HSE06 predicts that ordered Cd$_{0.25}$Zn$_{0.75}$Se$_{0.5}$Te$_{0.5}$ [Pm, no. 6] has a cell volume V of 219.9 Å³, a number of atoms in the cell of 8 and a volume per atom of 27.48 Å³. r²SCAN predicts that CuHg$_2$GaSe$_2$S$_2$ [P1, no. 1] has a cell volume V (Z = 1) of 188.9 Å³. r²SCAN gives LiBe$_2$AlO$_4$ [P3m1, no. 156] a unit cell volume (8 atoms) of 59.84 Å³. PET-OMat-S (machine-learned potential) predicts that NiP2 [Pnnm] has a unit-cell volume of 83.59 Å³, a number of formula units Z of 2 and a volume per atom of 13.93 Å³. r²SCAN predicts that MoCu$_3$RuNi$_3$ [Amm2, no. 38] has a unit cell volume (32 atoms) of 385.6 Å³ and a volume per atom of 12.05 Å³. r²SCAN predicts that V$_{12}$WSn$_3$ [Pmmm, no. 47] has a unit cell volume (Z = 1) of 237.8 Å³ and a volume per atom of 14.86 Å³. r²SCAN gives Rh$_3$(AsO$_4$)(PO$_4$)$_2$ [Cmcm, no. 63] a cell volume V (Z = 4) of 784.1 Å³ and a volume per atom of 10.89 Å³. r²SCAN gives ZnSnAs$_2$ [Amm2, no. 38] a conventional cell volume of 812.5 Å³, a number of atoms in the cell of 32 and a volume per atom of 25.39 Å³. PET-OMAD-S (machine-learned potential) gives Ti$_5$SeS$_3$ [Cm, no. 8] a conventional cell volume of 293.7 Å³ and a number of atoms in the cell of 18. r²SCAN predicts that AlSiP [P3m1] has a unit cell volume (Z = 2) of 122.8 Å³. PET-MAD-S 1.6+D3(BJ) (machine-learned potential) predicts that Sc$_5$YN$_6$ [C2/m, no. 12] has a unit cell volume (Z = 2) of 280.4 Å³. LDA gives chalcopyrite MgSiP2 [I-42d] a unit cell volume (Z = 4) of 326.0 Å³ and a volume per atom of 20.37 Å³.